First-principles data

Within r²SCAN+rVV10, Na2PaBr6 in Pnnm is found to have a volume of the conventional unit cell of 577.8 Å³ and a number of atoms in the cell of 18. monoclinic CdMg₂Te₃ in Cc, No. 9 was studied in DFT-r2SCAN, where its volume of the conventional unit cell (24 atoms) equals 822.2 Å³. Within r²SCAN+rVV10, cubic TaPtCu₄ in F4̄3m, No. 216 is found to have a volume of the conventional unit cell (Z = 4) of 302.9 Å³. trigonal In₄PAs₃ in P3m1, No. 156 was studied in DFT-PBE, where its volume of the conventional unit cell equals 230.7 Å³ and its number of formula units Z equals 1. Within DFT-PBEsol, K2MnGeF6 in R-3 is found to have a volume of the conventional unit cell (hexagonal axes) of 461.7 Å³, a number of atoms in the cell of 30 and a volume per atom of 15.39 Å³. Within DFT-r2SCAN, rhombohedral In₂Al₂AsP₃ in R3m, No. 160 is found to have a volume of the conventional unit cell (hexagonal axes) of 567.1 Å³ and a number of formula units Z of 3. monoclinic Ba₄CuNiTi₂O₁₂ in C2/m, No. 12 was studied in DFT-r2SCAN, where its volume of the conventional unit cell (Z = 2) equals 522.4 Å³ and its volume per atom equals 13.06 Å³. AlGa2P2Sb in Imm2 was studied in PET-OMat-S (machine-learned potential), where its volume of the conventional unit cell equals 284.6 Å³ and its number of formula units Z equals 2. Within r²SCAN+rVV10, rhombohedral BiAlO₃ in R3c, No. 161 is found to have a volume of the conventional unit cell (hexagonal axes) of 329.7 Å³ and a number of formula units Z of 6. CoNiSi4 in C2/m was studied in PET-OMAD-S (machine-learned potential), where its volume of the conventional unit cell (Z = 4) equals 303.8 Å³. Within DFT-r2SCAN, orthorhombic La₂HfTiO₇ in Imma, No. 74 is found to have a volume of the conventional unit cell of 593.5 Å³, a number of formula units Z of 4 and a volume per atom of 13.49 Å³. Within r²SCAN+rVV10, TlCuZrTe2S in Cmcm is found to have a volume of the conventional unit cell (24 atoms) of 602.9 Å³ and a volume per atom of 25.12 Å³.